[r2SCAN+U] F31 Fe9 in P1, #1: density = 3.43 g/cm3, decomposition energy (negative if stable) = 42 meV/atom
[r2SCAN meta-GGA] ScHfN2 in P4/mmm, no spin: density = 9.11 g/cm3, cohesive energy per atom = 7.07 eV/atom, N(E_F) = 0.198 per eV per atom
[r2SCAN+rVV10] glassy Ta₀.₇₆Nb₀.₂₄Ox (remark: a learned potential made the glass): density = 6.640 g/cm3, E = 91.060 GPa, mean cation coordination number = 5.619, mean bond distance = 1.954 angstrom, formation energy relative to the pure elements = -2.985 eV/atom
[r2SCAN+rVV10] glassy Si₀.₃₈Hf₀.₃₆La₀.₂₆O₁.₈₇ (remark: a learned potential made the glass): density = 5.89 g/cm3